Computed values

According to r2SCAN with spin-orbit coupling, TaI3F6 (space group P1) has a Rashba parameter at the conduction band minimum (r2SCAN) of 0.15 eV Å, a single-axis share of the spin texture at the conduction band minimum in r²SCAN of 70 %, a r²SCAN-calculated overall uniaxial share of spin polarisation at the conduction band edge of 70 % and a valley splitting energy at the top of the valence band with the r2SCAN meta-GGA of 0.000 meV.
At the r2SCAN with spin-orbit coupling level, HgZn2S3 (space group Cmc21) shows a Rashba parameter at the conduction band minimum (r2SCAN) of 0.02 eV Å and a valley splitting energy at the top of the valence band with the r2SCAN meta-GGA of 0.000 meV.
At the r2SCAN with spin-orbit coupling level, GaHg₂AgTe₄ (space group Pmn2₁) shows a Rashba parameter at the conduction band minimum (r2SCAN) of 0.96 eV Å, a single-axis share of the spin texture at the conduction band minimum in r²SCAN of 74 %, a r²SCAN-calculated overall uniaxial share of spin polarisation at the conduction band edge of 74 % and a valley splitting energy at the top of the valence band with the r2SCAN meta-GGA of 0.000 meV.